Simulation summary

| Crystal | Space group | Functional | m*_DOS (holes, G0W0) [m0] |
|---|---|---|---|
| tantalum ruthenium phosphide (TaRuP) | F4̄3m | G0W0 from r²SCAN, with spin-orbit coupling where it matters, at 300 K | 1.89 |